Calculated properties

Formula & Symmetry & Functional & Volume [Å³ per atom] \\
\hline
Cm₆WO₁₂ & R-3, no. 148 & r2SCAN & 14.8 \\